Computed values

ZrO2(110) (Fm-3m)/CsBr(110) (Pm-3m) heterostructure by r²SCAN+rVV10 with HSE06 band edges -> barrier height for holes going from ZrO2 to CsBr 0.538 eV, barrier height for electrons going from CsBr to ZrO2 -0.0330 eV
orthorhombic SiSe2 (Ibam), Be substituting for Si, 1 in 12 by rVV10 -> energy of substitution 1.3 eV
hexagonal ScSi2 (P6/mmm, hexagonal), lattice parameters set to YSi2 values by r²SCAN -> density of electronic states g(E) within roughly 0.2 eV on either side of the Fermi level 0.626 states/eV per atom, Fermi velocity averaged over the Fermi surface 6.266 10⁵ m/s
tetragonal Ga2Te3 (I4_1md, tetragonal) by HSE -> computed minimum direct band gap 1.85 eV, computed band gap including spin-orbit coupling 1.40 eV, computed direct band gap with SOC 1.58 eV [expt.: Ga2Te3 (F-43m): band gap 1.1 eV (298 K)]